Simulation summary

DFT (PBEsol) run on L10 TiRh finished: unit cell volume (Z = 1) = 29.02 Å³
r2SCAN meta-GGA run on TiV₂O₇ (C2/m, #12) finished: volume of the conventional unit cell (Z = 4) = 761.2 Å³
r2SCAN meta-GGA run on SrCuBiSe₃ (P2₁/m, #11) finished: unit-cell volume = 318.9 Å³, number of atoms in the cell = 12
r2SCAN meta-GGA run on Mg₂Pd₃Sb (P3̄m1, #164) finished: volume of the unit cell (Z = 1) = 99.42 Å³
PET-MAD-S 1.6 (machine-learned potential) run on HfMo₂Nb₂C₅ (Imm2, #44) finished: conventional cell volume (20 atoms) = 221.3 Å³
r2SCAN meta-GGA run on K₃Pr₂SmO₆ (C2/m, #12) finished: unit cell volume = 427.2 Å³, number of formula units Z = 2
DFT (PBEsol) run on IrAu (Pm3̄m, #221) finished: unit cell volume = 31.34 Å³, number of atoms in the cell = 2
DFT (PBE) run on NaPb (Pm3̄m, #221) finished: unit cell volume (2 atoms) = 57.04 Å³
r²SCAN+SOC run on Cu₂TiN₂ (P3̄m1, #164) finished: cell volume (5 atoms) = 50.54 Å³
r2SCAN meta-GGA run on Y₁₀Ge₃Se₇ (C2/m, #12) finished: cell volume V = 980.4 Å³, number of formula units Z = 2, volume per atom = 24.51 Å³
TM run on SrPtAu4 (P-6m2) finished: unit-cell volume = 121.9 Å³, number of atoms in the cell = 6
DFT-LDA run on NbSiC2 (P-4m2) finished: unit-cell volume (4 atoms) = 47.87 Å³
GFN1-xTB (tight binding) run on AgCl (Pm3̄m, #221) finished: unit cell volume (Z = 1) = 37.98 Å³, volume per atom = 18.99 Å³
DFT (PBEsol) run on La₃YSc₄Pt₈ (I4/mmm, #139) finished: unit-cell volume = 636.0 Å³, number of atoms in the cell = 32
r²SCAN+U+rVV10 run on RbCdTiCl6 (Cc) finished: cell volume (Z = 4) = 1067 Å³
PET-OMAD-S (machine-learned potential) run on Ge₂SiN₄ (Imma, #74) finished: unit cell volume (28 atoms) = 261.8 Å³, volume per atom = 9.351 Å³
rMS-RPBEl run on Mg₃SnO (Pm3̄m, #221) finished: volume of the conventional unit cell = 85.03 Å³, number of atoms in the cell = 5, volume per atom = 17.01 Å³
r2SCAN meta-GGA run on CoSn₄Bi (C2/c, #15) finished: conventional cell volume = 628.3 Å³, number of formula units Z = 4
r2SCAN meta-GGA run on Cu₄IrO₄ (Pmm2, #25) finished: volume of the unit cell = 791.3 Å³, number of atoms in the cell = 72
DFT (PBEsol) run on PdNiGeSi (Pm, #6) finished: cell volume V = 221.6 Å³, number of atoms in the cell = 16, volume per atom = 13.85 Å³
DFT (PBEsol) run on TaWAl₄ (P4/mmm, #123) finished: cell volume (Z = 1) = 93.80 Å³, volume per atom = 15.63 Å³
r²SCAN+D3(BJ) run on Br₃F (Cmc2₁, #36) finished: conventional cell volume = 443.5 Å³, number of atoms in the cell = 16
r²SCAN+U+rVV10 run on Li₇CdMn₆S₇Br₇ (P2/m, #10) finished: volume of the conventional unit cell = 534.5 Å³, number of atoms in the cell = 28
r2SCAN meta-GGA run on Ti₃Nb₂C₅ (C2/m, #12) finished: conventional cell volume (Z = 2) = 212.2 Å³
RPBE run on VS (Cmcm, #63) (remark: doubtful: a missing or small moment may come from starting with too little spin, or none) finished: volume of the conventional unit cell = 110.2 Å³, number of atoms in the cell = 8, volume per atom = 13.78 Å³
r2SCAN meta-GGA run on YB12 (Fm-3m) finished: cell volume (52 atoms) = 420.5 Å³, volume per atom = 8.087 Å³
PBE+U run on YMn₇O₁₂ (Im3̄, #204) finished: unit cell volume = 427.2 Å³, number of atoms in the cell = 40
DFT (PBEsol) run on HfZr3C4 (Pm-3m) finished: unit cell volume = 100.8 Å³, number of formula units Z = 1, volume per atom = 12.60 Å³
HISS run on CuSc2ZrO (P4/mmm) finished: unit cell volume = 81.64 Å³, number of formula units Z = 1, volume per atom = 16.33 Å³
MACE-MPA-0+D3(BJ) (machine-learned potential) run on alpha-WCl₆ finished: cell volume V (hexagonal axes) = 559.8 Å³, number of formula units Z = 3
r2SCAN meta-GGA run on ScCr2Nb3N6 (P63/mcm) finished: unit-cell volume (Z = 2) = 243.6 Å³
r2SCAN meta-GGA run on Th4C3N (R-3m) finished: unit-cell volume (hexagonal axes, 24 atoms) = 455.8 Å³